Crystal	Symmetry	Method	Result
Sr4CaZn	P4/mmm	r²SCAN	unit cell volume 267.4 Å³; number of formula units Z 1
CsKNa₂Te₂	P-3m1	PET-OMat-S (machine-learned potential)	conventional cell volume 231.6 Å³; number of formula units Z 1
pre-perovskite PbTiO3	I4/m	PBE+U	volume of the unit cell (Z = 8) 623.3 Å³
cesium metaniobate (CsNbO₃)	R3m	mBEEF	unit cell volume (hexagonal axes) 247.0 Å³; number of atoms in the cell 15